crystal	space group	functional	result
Yb2Ni12P7	P-6	r2SCANh	unit cell volume (Z = 1) 251.8 Å³
FeNiAs6	C2/m	DFT (r2SCAN)	unit cell volume 560.0 Å³; number of atoms in the cell 32